## Zn2SnGeP4 (I-4)
the RPA on the bulk modulus (on r2SCAN's orbitals) results
bulk modulus in the random-phase approximation: 81.1 GPa